{"compound": "CeSnOS2", "space_group": "P4/nmm, no. 129", "method": "DFT-r2SCAN", "volume of the unit cell [Å³]": 206.3, "number of atoms in the cell": 10}
{"compound": "PbTaNO2", "space_group": "P4mm", "method": "WC", "unit cell volume [Å³]": 67.50, "number of formula units Z": 1}